r2SCAN with HSE06 band edges gives F on O's site in LaY3O6 (C2) (site 4c at 0.16 0.41 0.02, in the growth that favours it most) (remark: further charges may be stable) a defect formation enthalpy with the Fermi energy at midgap of -1.20 eV.
r2SCAN with HSE06 band edges predicts that interstitial Mg in MgZn7O8 (Cm) (in the growth that favours it most) (remark: further charges may be stable) has a defect formation enthalpy with the Fermi energy at midgap of 1.10 eV.
r2SCAN with HSE06 band edges gives substitutional Cl on the O site (Cl_O) in 2H-BaNiO3 (#194) (under the most favorable growth conditions for the defect) (remark: further charges may be stable) a defect formation enthalpy with the Fermi energy at midgap of 1.93 eV.
r2SCAN+rVV10 with HSE06 band edges predicts that an O monovacancy (V_O) in PdSeO3 (#11) (4f (0.3, 0.54, 0.29), μ_i fixed by equilibrium with the decomposition products) has a defect formation enthalpy with the Fermi energy at midgap of 0.88 eV.